amorphous In65Ga35 oxide by r2SCAN+rVV10 (remark: a learned potential made the glass) -> density d 6.40 g/cc
tetragonal Hf2Ba3O7 (#139) by DFT-r2SCAN -> ρ_calc 7.70 g/cc, decomposition energy (negative if stable) -1 meV atom⁻¹, cohesive energy E_c 6.75 eV per atom